DFT results

Compound & Symmetry & Theory & Electron mass (along b) [m_e] & Electron mass (along a) [m_e] & Electron mass (along c) [m_e] \\
\hline
CsKC2 & Pnma & DFT-r2SCAN & 1.1 & 1.1 & 2.6 \\